Calculated properties

r2SCAN with HSE06 band edges predicts that antisite N on the W sublattice in monoclinic ScWN$_{3}$ (P2$_{1}$/m) has a ZPL (e⁻ capture at q = 0) of 1.72 eV, a reorganization energy for electron capture by the q = 0 defect of 0.54 eV, an avg. phonon energy (e⁻ capture at q = 0) of 67 meV, a lower limit of the Huang-Rhys parameter for electron capture at q = 0 of 8.0, a classical barrier for nonradiative electron capture in the 0 charge state of 0.66 eV and a vertical emission energy for radiative electron capture by the 0 state of 1.19 eV.
DFT-r2SCAN gives tetragonal Mg$_{2}$NbRh$_{4}$In (P4/mmm) an electronic density of states at the Fermi level N(E$_{F}$) of 0.25 per eV per atom.
HSE06+D3 gives monoclinic C$_{2}$N$_{4}$O$_{4}$S$_{3}$ (C2/c) a CBM effective mass of 3.04 m_e.
DFT (LDA) gives trigonal Ca$_{2}$Al$_{2}$Te$_{5}$ (P$\bar{3}$m1) a formation energy from the elements of -0.9 eV per atom.